* Zn<sub>3</sub>PI<sub>3</sub> [Pm]: PBEsol electron band mass 0.17 m_0
* Ta<sub>2</sub>Ti<sub>3</sub>Mn intermetallic [R-3m]: r²SCAN calculated density 9.711 g/cm³, average nearest-neighbor distance 2.572 Å, unit-cell edge length a 5.385 Å, lattice parameter c 11.45 Å, mean Ti-site bond distance (CN = 6) 2.615 Å
* KTaWSi4N8 [Pmm2], temperature: 300: Boltzmann equation in r2SCAN directionally averaged lattice thermal conductivity κ<sub>L</sub> at 300 K from the r2SCAN phonon BTE 49.00 W/mK, smallest principal value of the lattice thermal conductivity tensor at 300 K calculated with the r²SCAN functional 1.98 W/mK, ratio of the largest to the smallest principal lattice thermal conductivity at 300 K calculated with r2SCAN 36.9, mean fractional phonon linewidth ⟨Γ/ω⟩ at T = 300 K from r²SCAN 0.8 %, fractional contribution of intermode tunnelling to κ<sub>ph</sub> at T = 300 K from the phonon Boltzmann equation in r2SCAN 0.99 %
* ScP<sub>3</sub>O<sub>9</sub> [Cc]: r²SCAN B/G ratio 1.18, longitudinal speed of sound 6.20 km/s, transverse elastic wave velocity v<sub>t</sub> 3.91 km/s, average sound velocity 4.30 km/s, characteristic Debye temperature Θ 542 K, lower limit of lattice thermal conductivity 1.4 W/mK
* ordered In<sub>0.5</sub>Ga<sub>0.5</sub>P [P3m1]: HSE06 mean atomic volume 23 Å^3/atom
* YSc<sub>2</sub>AlO (yttrium scandium aluminum oxide) [P4/mmm]: r²SCAN average Bader volume per Y atom 16.6 Å3, average Bader volume per Sc atom 13.3 Å3, average Bader volume per Al atom 35.8 Å3, average Bader volume per O atom 12.2 Å3
* LiNCO [R-3]: PET-MAD-S 1.6 (machine-learned potential) mean atomic volume 13 Å^3/atom
* Sn4Se3S [Pm]: r2SCAN and r2SCAN+rVV10 refractive index for light polarized at θ = 84° from z and φ = 0° from x 3.684, refractive index for light polarized at θ = 6° from z and φ = 180° from x 3.772, refractive index for polarisation parallel to the b-axis 3.942